crystal  symmetry  theory  result
MnScO2F  #9  BEEF-vdW  conventional cell volume 251.4 Å³; number of formula units Z 4; volume per atom 12.57 Å³
CaZrSO6  #149  PET-OMat-S (machine-learned potential)  conventional cell volume (Z = 1) 111.8 Å³
Rb3V5O14  #157  r2SCAN+rVV10  conventional cell volume (Z = 1) 334.4 Å³; volume per atom 15.20 Å³
Sc4C2SeS  P-6m2  r2SCAN  unit-cell volume 126.9 Å³; number of formula units Z 1; volume per atom 15.86 Å³